Simulation summary

## TiRhIn5 (P4/mmm)
r²SCAN results
fractional change in magnetic moment per fractional change in volume: 3.95
inverse volume compressibility: 88.2 GPa

## hexagonal YCo(CN)$_6$ (P6$_3$/mmc)
r²SCAN results
average electron effective mass: 1.70 m0

## hexagonal Na$_2$MgSn (P6$_3$/mmc)
r²SCAN results
vibrational free energy at 50 K: 25 meV per atom
vibrational free energy at 100 K: 20 meV per atom
vibrational free energy at 200 K: -3 meV per atom
vibrational free energy at 298 K: -37 meV per atom
vibrational free energy at 600 K: -185 meV per atom
vibrational free energy at 1000 K: -442 meV per atom

## orthorhombic Na$_2$SnS$_2$ (Pnma)
r²SCAN+rVV10 results
volume: 25.2 Å³ per atom